First-principles data

monoclinic Bi4La2O9 (C2) was studied in r2SCANh, where its high-frequency dielectric constant ε_∞ equals 5.18, its frequency of the lowest Γ-point optical mode equals 60 1/cm and its highest Γ-point phonon frequency including LO–TO splitting equals 618 1/cm. Within r2SCAN meta-GGA, Y4Bi3Te (I4/mmm) is found to have a ρλ figure of merit of 31.6 10⁻¹⁶ Ω m², a ρ × λ (best axis) of 30.4 10⁻¹⁶ Ω m², a ρλ figure of merit along the least favorable axis of 34.3 10⁻¹⁶ Ω m² and a spin polarization P of the electric current (P < 0 for minority spin) of 0.00 %. trigonal RhSrAsO6 (P312) was studied in r2SCAN meta-GGA, where its EFG V_zz (As) equals 1.89 ×10²¹ V/m², its EFG asymmetry parameter η at the As site equals 0.00, its magnitude of C_Q(As) equals 14.2 MHz, its max. NQR freq. (As) equals 7.12 MHz, its EFG V_zz (O) equals -8.35 ×10²¹ V/m² and its EFG asymmetry parameter η at the O site equals 0.94. WRuSi2 (P-6m2) was studied in GGA-PBEsol, where its bulk elastic modulus equals 226 GPa. CsMoTcO7 (Pmn21) was studied in r2SCAN+U+rVV10, where its density equals 4.67 g/cm³ and its ΔE vs. competing phases equals 33 meV/atom. Nitrogen on the selenium site in orthorhombic AgTmSe2 (P2_12_12_1) (Wyckoff position 4a at (0.23, 0.98, 0.53), chemical potentials most favourable to the defect) was studied in r2SCAN with HSE06 band edges, where its ΔH_f (E_F = E_VBM + E_g/2) equals 1.94 eV. Within r2SCAN meta-GGA, monoclinic Y6SiSe5 (C2/m) is found to have a real relative permittivity (n² − k²) at 633 nm of 1.1 and an imaginary part of the dielectric constant at a wavelength of 633 nm of 2.1. orthorhombic Pt3Ni (Imm2) was studied in r2SCAN meta-GGA (remark: metallic, and in good metals electrons carry most of the heat), where its Pugh's ductility index (B/G) equals 3.26, its longitudinal elastic wave velocity (v_l) equals 4.25 km/s, its sound velocity v_T (shear mode) equals 1.98 km/s, its average speed of sound equals 2.23 km/s, its Θ_D equals 273 K and its minimum phonon thermal conductivity equals 0.77 W/mK. orthorhombic TiHfSi2O8 (C222) was studied in r2SCAN meta-GGA, where its average volume per atom equals 10.6 A^3/atom. Nb2O5(100) (C2/c) with an AlInP2(100) (P-4m2) [zincblende (110)] overlayer was studied in r2SCAN+rVV10, where its work of separation (WoS) equals 0.83 J m⁻², its minimum interfacial distance equals 1.71 angstrom and its interface dipole barrier equals -0.18 eV. Ca5Pt3 (P63/mcm) was studied in r2SCAN meta-GGA, where its free-carrier plasma frequency equals 2.70 eV, its v_F,rms equals 4.98 ×10⁵ m/s, its ρ_0 × λ equals 35.8 ×10⁻¹⁶ Ω m², its lowest Drude plasma frequency equals 1.79 eV, its ħω_p (max) equals 3.94 eV and its ρλ product along the best axis equals 17.8 ×10⁻¹⁶ Ω m². Within r2SCAN meta-GGA, the (100) face of orthorhombic Nb3Sc2Ge3 (Amm2) is found to have a surface energy γ of 1.83 J m⁻². Within r2SCAN meta-GGA, trigonal Y3AsSe2 (P-3m1) is found to have a bare conduction-electron plasma energy E_p of 5.43 eV, a minimum unscreened plasma energy over polarizations of 5.35 eV, a lowest-energy plasmon of 1.95 eV, an above-plasmon transparency window width of 0.16 eV, a solar absorptivity of the opaque material of 44 % and a visible transmittance T_vis at a film thickness of 10 nm of 82 %. Within r2SCAN with HSE06 band edges, gallium on the zirconium site in ZrHfO4 (P2_1) (at the chemical potential limit most favorable to the defect) (remark: further charges may be stable) is found to have a ΔH_f (E_F = E_VBM + E_g/2) of 0.63 eV. Neutral arsenic on the gallium site (next to 3 P and 1 Sb) in rhombohedral Ga4PAsSb2 (R3m) (pure-element reservoirs, 32-atom supercell) was studied in r2SCAN meta-GGA, where its formation energy equals 1.87 eV. tetragonal Ga2Ir2Co2FeTi (P-4m2) was studied in r2SCAN meta-GGA, where its Im ε_inter at ħω = 0.5 eV equals 18, its Im ε_inter at ħω = 0.75 eV equals 9.3, its Im ε_inter at ħω = 1 eV equals 13, its Im ε_inter at ħω = 1.25 eV equals 15, its Im ε_inter at ħω = 1.5 eV equals 20 and its Im ε_inter at ħω = 2 eV equals 26. tetragonal Cu4Y5La (P4/mmm) was studied in r2SCAN meta-GGA, where its R(450 nm) equals 45 %, its R(550 nm) equals 54 %, its R(633 nm) equals 58 % and its R(650 nm) equals 59 %. triclinic Ti5W4O40P7 (P1) was studied in r2SCAN+U (remark: the magnetic order is undecided), where its magnetic moment equals 0.02 μ_B/atom. RbCuF6 (R-3) was studied in GGA-PBEsol (remark: doubtful), where its average ε_∞ equals 3.392 and its orientationally averaged refractive index in the long-wavelength limit equals 1.842. Within Meep, on r2SCAN with the gap of G0W0 from r2SCAN, tetragonal Bi6O6TeCl4 (I4/mmm) (gap: G0W0, wavelength: 248, period: 100, width: 30, height: 150) is found to have a wire-grid polarizer extinction ratio at 248 nm of 42.3 dB and a 248 nm transmittance as a wire-grid polarizer of 38 %. Within r2SCAN meta-GGA, monoclinic Zn2CuY8 (C2/m) is found to have a modulus of rigidity of 21.7 GPa, a Young's modulus of 57.0 GPa, a Poisson's ratio of 0.31, a density of 5.08 g/cm³, a bulk modulus of 50.4 GPa and a universal anisotropic index of 2.3. The (100) surface of Ca2ZnSbN (P4/mmm) (ending in CaZnN over CaSb) was studied in r2SCAN meta-GGA, where its work function Φ equals 2.60 eV. Within HSE06 hybrid DFT, the (100) face of triclinic VMnBiO5 (P-1) (BiO-terminated, with O beneath, from the bulk band edges) is found to have a surface EA of 2.51 eV. monoclinic VAgKBr6 (C2) was studied in r2SCAN+U+rVV10, where its average volume per atom equals 31.2 A^3/atom.